First-principles data

- ScPt2In7 in I4/mmm: r2SCAN meta-GGA 3d-projected local density of states at the Fermi level per eV per scandium atom 0.91, 5d-projected local density of states at the Fermi level per eV per platinum atom 0.17, 5s-projected local density of states at the Fermi level per eV per indium atom 0.052, 5p-projected local density of states at the Fermi level per eV per indium atom 0.28
- Nb7Mo (100) in P4/mmm, half a layer of Nb termination above Nb3Mo: r2SCAN meta-GGA E_vac − E_F 3.53 eV